Calculated properties

| compound | symmetry | method | remark | result |
|---|---|---|---|---|
| silicon diselenide | P6_222 | PBEsol | - | cell volume (Z = 3) 282.3 Å³ |
| Sc2TeS | P6_3/mmc | OFR2 | - | cell volume V 164.4 Å³; number of formula units Z 2 |
| NbW5 | Cmmm | LDA | - | unit cell volume 188.8 Å³; number of atoms in the cell 12 |
| Li2BiNbO6 | R3 | PET-OMAD-S (machine-learned potential) | - | unit cell volume (hexagonal axes) 331.1 Å³; number of atoms in the cell 30; volume per atom 11.04 Å³ |
| ErFe6In6 | Immm | PBE | - | unit cell volume (26 atoms) 452.1 Å³; volume per atom 17.39 Å³ |
| lead monoxide | I4/m | vdW-DF2 | - | conventional cell volume (Z = 8) 406.8 Å³ |
| cubic rubidium tetrahydroborate | F-43m | MS2 | - | cell volume (Z = 4) 330.7 Å³ |
| Na2Be2AsP | Imma | r2SCAN+D3(BJ)-ATM | - | unit cell volume 387.5 Å³; number of atoms in the cell 24 |
| Sr2SCl2 | C2/m | HSE06+D3(BJ) | - | unit cell volume (10 atoms) 285.0 Å³; volume per atom 28.50 Å³ |
| AsNF2 | Cmc2_1 | PET-MAD-S 1.6+D3(BJ) (machine-learned potential) | - | unit cell volume (Z = 4) 235.6 Å³ |
| KCu3S2 | C2/m | rVV10 | - | unit-cell volume 438.7 Å³; number of atoms in the cell 24 |
| Nb3WCo2Ge3 | Amm2 | HISS | doubtful | cell volume V (Z = 2) 272.2 Å³ |
| Fe2Co | Fmmm | PBEsol | - | unit cell volume 131.4 Å³; number of atoms in the cell 12; volume per atom 10.95 Å³ |
| Ca5Mg3Si4 | P-43m | PET-OMAD-S (machine-learned potential) | - | unit cell volume (Z = 1) 313.9 Å³ |
| BaPbTi2O6 | P4mm | r²SCAN | - | unit cell volume 127.3 Å³; number of atoms in the cell 10 |
| As2S2Te | I4/mmm | PBEsol | - | unit cell volume (10 atoms) 209.1 Å³ |
| delafossite InAgO2 | R-3m | HSE06 | - | unit cell volume (hexagonal axes) 178.3 Å³; number of atoms in the cell 12 |
| Mn2Os | Pnma | r²SCAN | - | unit cell volume (12 atoms) 163.4 Å³ |
| silicon dioxide | I4_1/amd | WC | - | unit cell volume 104.6 Å³; number of formula units Z 4 |
| Cs2AgAuTe2 | P-6m2 | PBEsol | - | conventional cell volume 214.5 Å³; number of atoms in the cell 6 |
| cadmium tin phosphide | R3m | PBEsol | - | cell volume (hexagonal axes) 303.8 Å³; number of formula units Z 3; volume per atom 25.32 Å³ |
| Ba4Sr5Ca2 | C2/m | r²SCAN | - | volume of the unit cell 1272 Å³; number of formula units Z 2; volume per atom 57.81 Å³ |
| calcite calcium carbonate | - | PBE+D3(BJ) | - | conventional cell volume (hexagonal axes, Z = 6) 370.6 Å³ |
| Zr3GeC | Cmcm | r²SCAN | - | unit cell volume 350.4 Å³; number of formula units Z 4 |
| Y4Zn4AlPb | P4/m | PBEsol | - | unit cell volume 217.0 Å³; number of atoms in the cell 10 |
| V8Cr4CoNi3 | Cmmm | r²SCAN | - | unit cell volume 394.9 Å³; number of atoms in the cell 32; volume per atom 12.34 Å³ |
| Li5CuO4 | C2/m | r²SCAN | - | conventional cell volume 187.4 Å³; number of atoms in the cell 20 |
| Al2CTe | I-42d | MACE-MPA-0 (machine-learned potential) | - | unit cell volume (Z = 4) 300.1 Å³ |
| ordered Cs0.75K0.25SiAsTe | P-43m | r²SCAN | - | conventional cell volume 781.6 Å³; number of atoms in the cell 16 |
| zinc-blende BP | F-43m | PET-MAD-S 1.6 (machine-learned potential) | - | unit cell volume (Z = 4) 93.61 Å³; volume per atom 11.70 Å³ |
| YTa2Si2C | P4/mmm | PBEsol | - | unit-cell volume 98.88 Å³; number of formula units Z 1; volume per atom 16.48 Å³ |
| vanadium oxysulfate | P4/nmm | HSE06 | - | cell volume V 169.3 Å³; number of atoms in the cell 14 |